DFT (PBEsol) gives Zr<sub>4</sub>RuCu (space group I422) a cell volume V (Z = 2) of 224.5 Å³.
r2SCAN+rVV10 predicts that Tl<sub>2</sub>BeSnTe<sub>4</sub> (space group I-42m) has a cell volume V of 491.2 Å³, a number of atoms in the cell of 16 and a volume per atom of 30.70 Å³.
DFT (LDA) gives zinc-blende BP (space group F-43m) a cell volume V of 91.04 Å³ and a number of formula units Z of 4.
DFT (PBEsol) gives SC16 GaAs (space group Pa-3) a cell volume V (16 atoms) of 332.8 Å³.
DFT (r2SCAN) predicts that SrIr<sub>3</sub>Zn<sub>2</sub> (space group P6/mmm) has a cell volume V (Z = 1) of 105.2 Å³.
rev-vdW-DF2 gives H<sub>12</sub>CuSnN<sub>2</sub>O<sub>6</sub> (space group P-1) a cell volume V (22 atoms) of 170.3 Å³.
DFT (LDA) predicts that Y6ScInN8 (space group C2/m) has a cell volume V (32 atoms) of 427.6 Å³.
r2SCAN+rVV10 predicts that Rb<sub>11</sub>Ag<sub>3</sub>O<sub>5</sub> (space group R3m) has a cell volume V (hexagonal axes, 57 atoms) of 1480 Å³.